{"formula": "CaCu5-type LaNi5", "xc": "r²SCAN with spin–orbit coupling", "orbital moments (spins along c, La) [μB]": -0.004}
{"formula": "Ni8 Si2 Zn1(0 0 1) surface", "sg": "Immm", "case": "slab thickness = 10.6 Å", "xc": "PBEsol", "surface energy [J/m²]": 2.58}
{"formula": "SrCaCr2O8", "sg": "I-4m2", "case": "neutral Cr vacancy (site 2 of 2), 36-atom cell", "xc": "vdW-DF-cx", "net spin moment of the cell [μB]": 6, "largest spin moment on one atom [μB]": 1.460}
{"formula": "I6 Li2 O18 Pt1", "sg": "P3", "case": "N_O defect, Wyck. 3d, x/a = 0.53, y/b = 0.39, z/c = 0.32", "xc": "r²SCAN with HSE06 band edges", "emission width at 300 K (hole capture at charge -1) [eV]": 0.56}
{"formula": "Sc3GeN", "sg": "Cmcm", "xc": "r2SCAN", "quadrupole coupling size (N) [MHz]": 0.320, "highest NQR line (N) [MHz]": 0.306}
{"formula": "Al2 As5 Ga2 In1", "sg": "Cm", "case": "+2.4% biaxial strain parallel to (010)", "xc": "PBEsol", "computed band gap [eV]": 0.26}
{"formula": "Hf1 O6 Pb2 Zr1", "sg": "P1", "case": "6 GPa", "xc": "r2SCAN", "volume [Å³ per atom]": 13.8}
{"formula": "K1 Po2 Rb3", "sg": "P-4m2", "xc": "r²SCAN+rVV10", "energy above hull [meV/atom]": 24, "cohesive energy [eV/atom]": 2.44, "density [g/cm³]": 3.77, "formation energy with spin-orbit coupling [eV/atom]": -0.991}